Calculated properties

Within PBEsol, Ba1 P1 Pd1 [P63/mmc] is found to have a unit cell volume (Z = 2) of 141.7 Å³.

Within r²SCAN, Al3 Ga2 Sc1 [P-4m2] is found to have a volume of the conventional unit cell (Z = 1) of 108.1 Å³.

copper thiophosphate (Cu3PS4) [Pm] was studied in PET-OMAD-S (machine-learned potential), where its cell volume equals 136.3 Å³, its number of formula units Z equals 1 and its volume per atom equals 17.04 Å³.

Within r²SCAN, CrB-type nickel monoboride is found to have a volume of the conventional unit cell of 63.20 Å³, a number of formula units Z of 4 and a volume per atom of 7.900 Å³.